tetragonal Ga4 Mn2 Zr1 [I4/mmm] by DFT (r2SCAN) (remark: metallic, and in good metals electrons carry most of the heat) -> K/μ 1.46, longitudinal acoustic velocity 5.04 km s⁻¹, shear wave velocity 3.01 km s⁻¹, Debye velocity 3.33 km s⁻¹, Debye characteristic temperature 398 K, κ_min 0.99 W/m-K
C6H12CaO14P2 [P-1] by r2SCAN+rVV10 -> K/μ 1.67, longitudinal acoustic velocity 4.28 km s⁻¹, shear wave velocity 2.47 km s⁻¹, Debye velocity 2.74 km s⁻¹, Debye characteristic temperature 383 K, κ_min 1.1 W/m-K
orthorhombic Ca3 La1 Te4 [Cmmm] by r2SCAN+rVV10 (remark: metallic, and in good metals electrons carry most of the heat) -> K/μ 1.67, longitudinal acoustic velocity 4.09 km s⁻¹, shear wave velocity 2.36 km s⁻¹, Debye velocity 2.62 km s⁻¹, Debye characteristic temperature 245 K, κ_min 0.48 W/m-K
tetragonal Ag2 Al1 Mn1 Te4 [I-4] by r2SCAN+rVV10 (remark: metallic, and in good metals electrons carry most of the heat) -> K/μ 5.48, longitudinal acoustic velocity 3.26 km s⁻¹, shear wave velocity 1.25 km s⁻¹, Debye velocity 1.42 km s⁻¹, Debye characteristic temperature 135 K, κ_min 0.33 W/m-K